Within r2SCAN+rVV10, Fm-3m KCl(100) on Immm K2PtS2(001) is found to have a work of interfacial separation of 0.307 J/m^2, a minimum interfacial distance of 2.99 Å and an interfacial dipole of 1.13 eV.